DFT results

At the r2SCAN+rVV10 level, KCeCuTe3 (space group #63) shows a cell volume V of 760.8 Å³ and a number of formula units Z of 4. At the r2SCAN level, Rh2Ag (space group #164) shows a cell volume (Z = 1) of 44.46 Å³. At the vdW-DF2 level, SrCa3Ir2Ag2N2 (space group Fmmm) shows a unit cell volume of 858.2 Å³, a number of formula units Z of 4 and a volume per atom of 21.46 Å³. According to r2SCAN, Sc3N2 (space group R-3m) has a volume of the conventional unit cell (hexagonal axes) of 213.6 Å³ and a number of formula units Z of 3. According to PET-OMat-S (machine-learned potential), Sc3Au2In (space group #123) has a unit cell volume of 124.6 Å³ and a number of formula units Z of 1. At the r2SCAN level, PtCu2O4 (space group I41/a) shows a conventional cell volume of 300.7 Å³ and a number of formula units Z of 4. According to HISS, KLiMg3O4 (space group #8) has a volume of the unit cell of 219.1 Å³, a number of formula units Z of 2 and a volume per atom of 12.17 Å³. According to LDA, Cu2SbPS6 (space group Cm) has a volume of the unit cell (Z = 2) of 390.3 Å³. At the PBE level, HfTaGe2Si2 (space group C2) shows a conventional cell volume of 194.7 Å³ and a number of formula units Z of 2. According to PBEsol, Zr2MoCu (space group #123) has a unit-cell volume (4 atoms) of 69.80 Å³. According to HSE06, Nd3TaO7 (space group #63) has a unit cell volume (Z = 4) of 631.0 Å³ and a volume per atom of 14.34 Å³. According to MACE-MPA-0 (machine-learned potential), MgHg2ZnSe4 (space group #42) has a volume of the conventional unit cell of 898.2 Å³ and a number of formula units Z of 4. At the AM05 level, rutile-type ruthenium oxide shows a volume of the unit cell of 61.61 Å³ and a number of atoms in the cell of 6. According to HISS, Sr4SiGeO8 (space group #22) has a unit cell volume (56 atoms) of 863.3 Å³. At the PBEsol level, TaNbNi (space group Fddd) shows a volume of the conventional unit cell of 731.6 Å³ and a number of atoms in the cell of 48. According to rev-vdW-DF2, La4ZnTe3 (space group #65) has a unit cell volume of 523.4 Å³ and a number of formula units Z of 2.